- 1T-NbSe2 in P-3m1, under uniaxial strain of +1.5% in the [1-100] direction: HSE06+D3(BJ) calculated band gap E_g 0.00 eV; vs observed: unstrained NbSe2 (P63/mmc): band gap = 0 eV (a metal, no gap)
- Mg5In3 in Cmmm: r²SCAN imaginary part of the interband dielectric function at 3 eV 6.2, imaginary part of the interband dielectric function at 5 eV 1.0
- Ta3Nb3Te2 in R32, superlattice, 1/1 stacking: WC electronic density of states near the Fermi level (within about 0.4 eV) 0.538 states/eV per atom
- HgPu2Br6 in C2/m: r2SCAN+rVV10 shifted to the HSE06 gap calculated onset–gap separation (E_onset − E_gap) 0.09 eV, α_dir(589 nm) 1.1 per μm, limiting efficiency of a 0.5-micrometre-thick solar cell based on the direct absorption spectrum 15.9 %